Task: estimate the r²SCAN result for Ru2Mg2BaO7 (I4/mmm, no. 139).
Answer: magnetic moment 0.0 μB per atom

Q: What does HSE06 give for C10H10F6N2PPd (P-1, no. 2)?
A: The computed band gap Eg is 2.5 eV.